Calculated properties

B2CaSe4 (space group Cccm, orthorhombic) by HSE06 under pressure (with r2SCAN+rVV10's cells and pressures) -> derivative of the minimum direct HSE06 bandgap with respect to ln V 2.57 eV
Ca3LaSbTe3 (space group Pmma, orthorhombic) by HSE06 under pressure (with r2SCAN's cells and pressures) -> derivative of the minimum direct HSE06 bandgap with respect to ln V 2.95 eV